Calculated properties

Calculations on RhPdAg4 [Pmmm] with DFT-r2SCAN yield a net spin moment of 0.13 μ_B/atom. Calculations on InSiSe$_{3}$ [P-31m, No. 162] with vdW-DF-cx yield a net spin moment of 0.00 μ_B/atom. Calculations on CrThSbO$_{6}$ [P-31c, No. 163] with r²SCAN+U yield a net spin moment of 0.00 μ_B/atom. Calculations on Zr$_{7}$Ta$_{2}$N$_{9}$ [Fm-3m, No. 225] with DFT-r2SCAN yield a net spin moment of 0.00 μ_B/atom. With HISS, we obtain for Fe$_{3}$Ni$_{4}$Al [I4/mmm, No. 139] a net spin moment of 1.39 μ_B/atom. Calculations on GaZr3N5 [Cm] with DFT-r2SCAN (remark: the magnetic order is undecided) yield a net spin moment of 0.00 μ_B/atom. With DFT-r2SCAN, we obtain for ZrFeSi [P4/nmm, No. 129] a net spin moment of 0.79 μ_B/atom. Calculations on Ti$_{2}$GeSi$_{3}$ [Amm2, No. 38] with DFT-r2SCAN yield a net spin moment of 0.00 μ_B/atom. Calculations on MgCoNi [Imma, No. 74] with DFT-r2SCAN yield a net spin moment of 0.69 μ_B/atom. With r²SCAN+rVV10, we obtain for Tl$_{3}$Ce$_{3}$PaSe$_{8}$ [R-3m, No. 166] a net spin moment of 0.27 μ_B/atom. Calculations on VCo$_{3}$In$_{2}$ [P4/mmm, No. 123] with DFT-r2SCAN yield a net spin moment of 0.03 μ_B/atom. When CrCo2Al (Fm-3m) is measured, the saturation moment per atom is 0.388 μB (at 4.2 or 5 K). Calculations on full-Heusler CrCo$_{2}$Al with DFT (LDA) yield a net spin moment of 0.75 μ_B/atom. Calculations on SrLa$_{2}$Mn$_{3}$O$_{9}$ [P-3m1, No. 164] with r²SCAN+U yield a net spin moment of 0.73 μ_B/atom. Calculations on Pb3U2Se8 [C2/m] with r²SCAN+rVV10 yield a net spin moment of 0.00 μ_B/atom. Calculations on Ba$_{2}$FeScO$_{5}$ [P2$_{1}$/m, No. 11] with r²SCAN+U yield a net spin moment of 0.00 μ_B/atom. Calculations on Co$_{4}$SiGe [Pmn2$_{1}$, No. 31] (constrained to the Ru$_{4}$SiGe lattice) with DFT-PBEsol yield a net spin moment of 0.53 μ_B/atom. With DFT-HSE06, we obtain for USi$_{3}$ [Pm-3m, No. 221] (remark: in its own antiferromagnetic order) a net spin moment of 0.00 μ_B/atom. With r²SCAN+rVV10, we obtain for RbNp$_{2}$Cl$_{8}$ [P-1, No. 2] a net spin moment of 0.64 μ_B/atom. With r²SCAN+U, we obtain for NiCo$_{2}$SiO$_{4}$ [Cm, No. 8] a net spin moment of 0.75 μ_B/atom. With SCAN, we obtain for A15 Nb$_{3}$Sn [Pm-3n, No. 223] a net spin moment of 0.09 μ_B/atom. With DFT-r2SCAN, we obtain for LaLuSiO$_{5}$ [P2$_{1}$/c, No. 14] a net spin moment of 0.00 μ_B/atom. With r²SCAN+U, we obtain for CaMg$_{30}$TiO$_{32}$ [P4/mmm, No. 123] a net spin moment of 0.03 μ_B/atom. Calculations on Mn$_{2}$C [I4/mcm, No. 140] with DFT-PBEsol yield a net spin moment of 0.18 μ_B/atom. Calculations on Co3Ag2Ni3 [P3m1] with DFT-HSE06 yield a net spin moment of 1.07 μ_B/atom.